Computed values

r2SCAN run on Sr2Rh12Si7 (space group P-6) finished: states at the Fermi level per eV per atom of its element (Sr 4d) = 0.22, states at the Fermi level per eV per atom of its element (Rh 4d) = 0.57, states at the Fermi level per eV per atom of its element (Si 3p) = 0.25
r2SCAN run on RhAu6Zn12 (space group R-3m) finished: plasma frequency = 4.69 eV, rms Fermi velocity = 8.60 ×10⁵ m/s, resistivity times mean free path = 20.8 ×10⁻¹⁶ Ω m², lowest plasma frequency = 3.66 eV, highest plasma frequency = 6.25 eV, resistivity times mean free path along best axis = 12.8 ×10⁻¹⁶ Ω m²
r2SCAN run on Ba2Ni7P4 (space group Pmn21) finished: electrons per atom (filled shells, Ba 5p) = 6.0, band centre from the Fermi level (filled shells, Ba 5p) = -13.51 eV, electrons per atom (filled shells, Ni 3d) = 8.9, band centre from the Fermi level (filled shells, Ni 3d) = -2.18 eV, electrons per atom (filled shells, P 3p) = 4.1, band centre from the Fermi level (filled shells, P 3p) = -4.62 eV
r2SCAN run on HfNb3S6 (space group P6322) finished: states at the Fermi level = 0.37 per eV per atom